First-principles data

| Compound | Symmetry | Theory | Result |
|---|---|---|---|
| La3Ni2Ru | P4/mmm | DFT-r2SCAN | absolute value of eQV_zz/h at the ruthenium nucleus 33.4 MHz; highest-frequency Ru NQR line 10.0 MHz |
| Ca2MnO4 | I4/mmm | r2SCAN+U | absolute value of eQV_zz/h at the manganese nucleus 14.0 MHz; highest-frequency Mn NQR line 4.19 MHz |
| Zr₂Mn₃Sn intermetallic | P6₃/mmc, hexagonal | DFT-r2SCAN | absolute value of eQV_zz/h at the manganese nucleus 20.7 MHz; highest-frequency Mn NQR line 5.86 MHz; electric field gradient V_zz at Sn -4.12 ×10²¹ V/m²; quadrupole asymmetry parameter for tin 0.25 |
| TiTaNb | Fmm2 | DFT-r2SCAN | absolute value of eQV_zz/h at the tantalum nucleus 378 MHz; highest-frequency Ta NQR line 79.4 MHz; electric field gradient V_zz at Nb 3.26 ×10²¹ V/m²; quadrupole asymmetry parameter for niobium 0.44; absolute value of eQV_zz/h at the niobium nucleus 25.2 MHz; highest-frequency Nb NQR line 4.13 MHz |
| cesium rubidium cerium fluoride CsRbCeF₆ | P-31c, trigonal | DFT-r2SCAN | absolute value of eQV_zz/h at the rubidium nucleus 13.1 MHz; highest-frequency Rb NQR line 6.54 MHz; electric field gradient V_zz at Ce 11.9 ×10²¹ V/m²; quadrupole asymmetry parameter for cerium 0.00; electric field gradient V_zz at F 2.23 ×10²¹ V/m²; quadrupole asymmetry parameter for fluorine 0.11 |
| La₂ScAg₂ intermetallic | P4/mbm, tetragonal | DFT-r2SCAN | absolute value of eQV_zz/h at the scandium nucleus 0.844 MHz; highest-frequency Sc NQR line 0.181 MHz; electric field gradient V_zz at Ag 13.3 ×10²¹ V/m²; quadrupole asymmetry parameter for silver 0.72 |
| Rb₂Si₃B₂O₁₀ | Fdd2, orthorhombic | DFT-r2SCAN | absolute value of eQV_zz/h at the boron nucleus 0.111 MHz; highest-frequency B NQR line 0.058 MHz |
| lanthanum iridium zinc boride LaIr₂Zn₂B | P4/mmm, tetragonal | DFT-r2SCAN | absolute value of eQV_zz/h at the zinc nucleus 14.8 MHz; highest-frequency Zn NQR line 4.43 MHz; electric field gradient V_zz at B 1.91 ×10²¹ V/m²; quadrupole asymmetry parameter for boron 0.00; absolute value of eQV_zz/h at the boron nucleus 1.88 MHz; highest-frequency B NQR line 0.938 MHz |
| ScZrAg | C2/m | DFT-r2SCAN | absolute value of eQV_zz/h at the zirconium nucleus 36.5 MHz; highest-frequency Zr NQR line 11.0 MHz; electric field gradient V_zz at Ag -3.11 ×10²¹ V/m²; quadrupole asymmetry parameter for silver 0.17 |
| BaCoAtO6 | P312 | r2SCAN+U | absolute value of eQV_zz/h at the cobalt nucleus 15.9 MHz; highest-frequency Co NQR line 3.40 MHz; electric field gradient V_zz at At 10.6 ×10²¹ V/m²; quadrupole asymmetry parameter for astatine 0.00; electric field gradient V_zz at O 12.6 ×10²¹ V/m²; quadrupole asymmetry parameter for oxygen 0.82 |
| rubidium scandium vanadium bromide RbScVBr₆ | P-31c, trigonal | r2SCAN+U+rVV10 | absolute value of eQV_zz/h at the scandium nucleus 0.142 MHz; highest-frequency Sc NQR line 0.031 MHz; electric field gradient V_zz at V -0.027 ×10²¹ V/m²; quadrupole asymmetry parameter for vanadium 0.00; absolute value of eQV_zz/h at the vanadium nucleus 0.034 MHz; highest-frequency V NQR line 0.007 MHz |
| magnesium nickel phosphide Mg₂Ni₃P | R-3m, rhombohedral | DFT-r2SCAN | absolute value of eQV_zz/h at the nickel nucleus 20.2 MHz; highest-frequency Ni NQR line 10.5 MHz; electric field gradient V_zz at P -1.77 ×10²¹ V/m²; quadrupole asymmetry parameter for phosphorus 0.00 |